Calculations on electrons in MgS in P6$_3$mc, hexagonal with r2SCAN + SOC yield a thermopower S with 1e+18 carriers/cm³ at 600 K of -422 uV/K, a thermopower S with 1e+19 carriers/cm³ at 600 K of -232 uV/K and a thermopower S with 1e+20 carriers/cm³ at 600 K of -89 uV/K.
Calculations on electrons in Ba$_6$Hf$_5$S$_{16}$ in I4/mmm, tetragonal with HSE06 + SOC yield a thermopower S with 1e+18 carriers/cm³ at 600 K of -469 uV/K, a thermopower S with 1e+19 carriers/cm³ at 600 K of -273 uV/K and a thermopower S with 1e+20 carriers/cm³ at 600 K of -104 uV/K.
With HSE06 + SOC, we obtain for electrons in K$_2$AlF$_5$ in P4/mmm, tetragonal a thermopower S with 1e+18 carriers/cm³ at 600 K of -527 uV/K, a thermopower S with 1e+19 carriers/cm³ at 600 K of -330 uV/K and a thermopower S with 1e+20 carriers/cm³ at 600 K of -149 uV/K.
Calculations on electrons in cubic GeTe in Fm-3m with r2SCAN + SOC (remark: The undoped crystal's own electrons and holes change the coefficient by 10 μV/K or more up to 10¹⁹ per cm³ at 300 K, up to 10²⁰ at 600 K and up to 10²⁰ at 900 K, and the second set's often at heavier doping and lower temperature too. Those values, of which some even have their sign reversed, hang on the gap, and on giving electrons and holes the same relaxation time. r2SCAN can close a real gap. HSE06 gives these bands a gap of 0.29 eV) yield a thermopower S with 1e+18 carriers/cm³ at 600 K of 59 uV/K, a thermopower S with 1e+19 carriers/cm³ at 600 K of -29 uV/K, a thermopower S with 1e+20 carriers/cm³ at 600 K of -202 uV/K and a thermopower S with 1e+21 carriers/cm³ at 600 K of -108 uV/K.
Calculations on electrons in Ca$_4$LuO(BO$_3$)$_3$ in Cm, monoclinic with r2SCAN + SOC yield a thermopower S with 1e+18 carriers/cm³ at 600 K of -528 uV/K, a thermopower S with 1e+19 carriers/cm³ at 600 K of -332 uV/K, a thermopower S with 1e+20 carriers/cm³ at 600 K of -154 uV/K and a thermopower S with 1e+21 carriers/cm³ at 600 K of -47 uV/K.
With HSE06 + SOC, we obtain for holes in Sr6Se5 in C2/m a thermopower S with 1e+18 carriers/cm³ at 600 K of 78 uV/K, a thermopower S with 1e+19 carriers/cm³ at 600 K of 551 uV/K, a thermopower S with 1e+20 carriers/cm³ at 600 K of 367 uV/K and a thermopower S with 1e+21 carriers/cm³ at 600 K of 163 uV/K.
With r2SCAN + SOC, we obtain for electrons in NdVO$_4$ in I4$_1$/amd, tetragonal a thermopower S with 1e+18 carriers/cm³ at 600 K of -599 uV/K, a thermopower S with 1e+19 carriers/cm³ at 600 K of -402 uV/K, a thermopower S with 1e+20 carriers/cm³ at 600 K of -212 uV/K and a thermopower S with 1e+21 carriers/cm³ at 600 K of -69 uV/K.
Calculations on electrons in NaCl-type TmBi with r2SCAN + SOC (remark: The undoped crystal's own electrons and holes change the coefficient by 10 μV/K or more up to 10²¹ per cm³ at 300 K, up to 10²¹ at 600 K and up to 10²¹ at 900 K, and the second set's often at heavier doping and lower temperature too. Those values hang on the overlap, and on giving electrons and holes the same relaxation time. r2SCAN can close a real gap. In the DFT code and without spin-orbit coupling, HSE06 gives these bands no gap) yield a thermopower S with 1e+18 carriers/cm³ at 600 K of -12 uV/K, a thermopower S with 1e+19 carriers/cm³ at 600 K of -12 uV/K, a thermopower S with 1e+20 carriers/cm³ at 600 K of -13 uV/K and a thermopower S with 1e+21 carriers/cm³ at 600 K of -17 uV/K.
Calculations on holes in TiP$_2$ in Pnma, orthorhombic with r2SCAN + SOC (remark: The undoped crystal's own electrons and holes change the coefficient by 10 μV/K or more up to 10²¹ per cm³ at 300 K, up to 10²¹ at 600 K and up to 10²¹ at 900 K, and the second set's often at heavier doping and lower temperature too. Those values, of which some even have their sign reversed, hang on the overlap, and on giving electrons and holes the same relaxation time. r2SCAN can close a real gap) yield a thermopower S with 1e+18 carriers/cm³ at 600 K of -20 uV/K, a thermopower S with 1e+19 carriers/cm³ at 600 K of -20 uV/K and a thermopower S with 1e+20 carriers/cm³ at 600 K of -18 uV/K.
Calculations on electrons in rock-salt SnTe in Fm-3m, cubic with HSE06 + SOC yield a thermopower S with 1e+18 carriers/cm³ at 600 K of 47 uV/K, a thermopower S with 1e+19 carriers/cm³ at 600 K of -162 uV/K, a thermopower S with 1e+20 carriers/cm³ at 600 K of -186 uV/K and a thermopower S with 1e+21 carriers/cm³ at 600 K of -102 uV/K.
With HSE06 + SOC, we obtain for holes in ordered Ga$_{0.2}$Al$_{0.8}$Sb in Imm2, orthorhombic a thermopower S with 1e+18 carriers/cm³ at 600 K of 521 uV/K, a thermopower S with 1e+19 carriers/cm³ at 600 K of 326 uV/K, a thermopower S with 1e+20 carriers/cm³ at 600 K of 150 uV/K and a thermopower S with 1e+21 carriers/cm³ at 600 K of 52 uV/K.
Calculations on electrons in Sc$_2$S$_3$ in C2/m, monoclinic with HSE06 + SOC yield a thermopower S with 1e+18 carriers/cm³ at 600 K of -602 uV/K, a thermopower S with 1e+19 carriers/cm³ at 600 K of -404 uV/K, a thermopower S with 1e+20 carriers/cm³ at 600 K of -216 uV/K and a thermopower S with 1e+21 carriers/cm³ at 600 K of -66 uV/K.